DFT results

| Formula | Space group | System | Method | Calculated bandgap [eV] | experiment |
|---|---|---|---|---|---|
| YMgScS4 | Imma | - | DFT (r2SCAN) | 2.08 | - |
| LaPd2Zn2 | I4/mmm | - | DFT (r2SCAN) | 0.00 | - |
| Cr3Pd2 | - | (110) slab, slab thickness of about 8 Å | DFT (PBEsol) | 0.00 | - |
| Ag2ZrV5Te8 | P-1 | - | hybrid DFT (HSE06) | 1.29 | - |
| HfO2 (hafnium(IV) oxide) | Pbca | - | hybrid DFT (HSE06) | 5.66 | HfO2 (monoclinic, P21/c): band gap = 5.7 eV |
| C9H21AuBr5P | Cc | - | hybrid DFT (HSE06) | 2.73 | - |
| Rb3Sc2PaS6 | C2/m | - | r²SCAN+rVV10 | 0.00 | - |
| MgCd2Sc6In3 | C2/m | - | hybrid DFT (HSE06) | 0.00 | - |